Calculated properties

At the DFT (r2SCAN) level, a-Si-Ta-O-N (cation ratio Si:Ta = 69:31, N/(N+O) = 0.29) (remark: a learned potential made the glass) shows a formation energy of -2.283 eV atom⁻¹.

According to DFT (r2SCAN), a-Si-Al-O-N (cation ratio Si:Al = 59:41, N/(N+O) = 0.39) (remark: a learned potential made the glass) has a formation energy of -2.179 eV atom⁻¹.

At the DFT (r2SCAN) level, a-Si-Y-O-N (cation ratio Si:Y = 93:7, N/(N+O) = 0.23) (remark: a learned potential made the glass) shows a formation energy of -2.434 eV atom⁻¹.

According to DFT (r2SCAN), a-SiMgYOx (Si:Mg:Y = 70:25:5) (remark: a learned potential made the glass) has a formation energy of -2.971 eV atom⁻¹.

According to DFT (r2SCAN), a-SiAlScOx (Si:Al:Sc = 68:22:10) (remark: a learned potential made the glass) has a formation energy of -3.002 eV atom⁻¹.

At the r2SCAN+D3 level, amorphous As5Ge5Si5Te85 (remark: a learned potential made the glass) shows a formation energy of 0.090 eV atom⁻¹.

According to r2SCAN+D3, a-Ge–Si–As–Se (28 at.% Ge, 11 at.% Si, 18 at.% As and 43 at.% Se) (remark: a learned potential made the glass) has a formation energy of -0.125 eV atom⁻¹.